* HoRuGa3 (Pm-3m): r2SCAN meta-GGA cell volume V (15 atoms) 257.4 Å³
* zinc-blende BeSe: r2SCAN meta-GGA cell volume V 137.6 Å³, number of atoms in the cell 8, volume per atom 17.20 Å³
* Y3Al5O12 garnet: vdW-DF-cx cell volume V 1734 Å³, number of formula units Z 8
* Hf2ZrTaN4 (P3m1): r2SCAN meta-GGA cell volume V 91.40 Å³, number of formula units Z 1, volume per atom 11.42 Å³
* Ca5Ni16H19 (P4/mmm): r2SCAN meta-GGA cell volume V (40 atoms) 342.8 Å³, volume per atom 8.570 Å³
* Co7Pt (Fmm2): PET-OMat-S (machine-learned potential) cell volume V (32 atoms) 369.2 Å³
* Sr2Pd4As3Pb (P-4m2): SOGGA cell volume V 203.1 Å³, number of atoms in the cell 10, volume per atom 20.31 Å³
* ErI3 (R-3): r2SCAN+rVV10 cell volume V (hexagonal axes) 996.0 Å³, number of formula units Z 6
* Y2Ga (I4/mmm): DFT-LDA cell volume V 146.7 Å³, number of formula units Z 2, volume per atom 24.45 Å³
* Sr2AlTaO6 (P4/mmm): GGA-PBE cell volume V (Z = 1) 123.9 Å³, volume per atom 12.39 Å³
* TiWGe2Si2 (F222): PET-MAD-S 1.6 (machine-learned potential) cell volume V (24 atoms) 345.1 Å³
* Ba3Fe2O6 (Imm2): r2SCAN meta-GGA cell volume V 342.3 Å³, number of atoms in the cell 22
* Mg2CdHg3O6 (C2/m): GGA-PBEsol cell volume V 341.3 Å³, number of atoms in the cell 24
* InGa3AsSb3 (P3m1): r2SCAN-L cell volume V 232.4 Å³, number of formula units Z 1
* SrN6 (Fddd): B3LYP+SOC cell volume V (Z = 8) 877.5 Å³
* RuRhPtNi (Pmmm): SevenNet-0 (machine-learned potential) cell volume V 54.72 Å³, number of formula units Z 1
* CuAu4 (R-3m): r2SCAN meta-GGA cell volume V (hexagonal axes, 15 atoms) 247.3 Å³
* SnSi3 (Cm): PET-OMat-S (machine-learned potential) cell volume V 624.2 Å³, number of formula units Z 6
* SmBiNb2O8 (C2): r2SCAN meta-GGA cell volume V 313.7 Å³, number of formula units Z 2
* GdTeSe2O (P4/nmm): HSE06 hybrid DFT cell volume V 224.9 Å³, number of atoms in the cell 10
* Mn2VS3 (Pbcm): r2SCAN+rVV10 cell volume V (24 atoms) 393.1 Å³, volume per atom 16.38 Å³
* LiBaSrO6I (R3): r2SCAN meta-GGA (remark: doubtful) cell volume V (hexagonal axes, Z = 3) 392.6 Å³
* CsGeSbCl6 (P312): GGA-PBEsol cell volume V (9 atoms) 313.2 Å³
* AuCu3-type NdPt3: r2SCAN meta-GGA cell volume V 72.76 Å³, number of formula units Z 1